We ran r²SCAN+U on La2Cu2O5 (Pbam) and found that its volume of the unit cell is 224.8 Å³, its number of atoms in the cell is 18 and its volume per atom is 12.49 Å³. When HfZr2Al2N5 (R-3m) is calculated with DFT-PBEsol, the unit-cell volume (hexagonal axes, Z = 3) is 313.2 Å³. We ran B3LYP on spinel-type dipotassium tetracyanozincate and found that its cell volume (88 atoms) is 2060 Å³ and its volume per atom is 23.41 Å³. When HfMnNiZn2Ge4 (Amm2) is calculated with DFT-r2SCAN, the conventional cell volume (144 atoms) is 2547 Å³. We ran CHGNet 0.3.0 (machine-learned potential) on tin(IV) oxide (P6222) and found that its unit cell volume (Z = 3) is 207.0 Å³. We ran DFT-r2SCAN on TaPt2 (I4/mmm) and found that its cell volume (Z = 2) is 97.23 Å³. When AgFeSb (P4/nmm) is calculated with DFT-HSE06, the unit cell volume (Z = 2) is 115.3 Å³. When diniobium pentoxide (P21/m) is calculated with PBE+D3(BJ), the volume of the unit cell (14 atoms) is 179.3 Å³ and the volume per atom is 12.81 Å³. When KNaAlGaTe4 (I222) is calculated with rev-vdW-DF2, the unit-cell volume is 483.3 Å³ and the number of formula units Z is 2. We ran DFT-r2SCAN on Ni2GeO4F2 (Pnma) and found that its volume of the conventional unit cell (36 atoms) is 369.7 Å³. We ran PBE+D3 on SnGeO4 (C2) and found that its unit cell volume is 446.0 Å³ and its number of formula units Z is 4. We ran r²SCAN+rVV10 on La6PtTe5 (C2/m) and found that its unit-cell volume is 793.0 Å³ and its number of atoms in the cell is 24.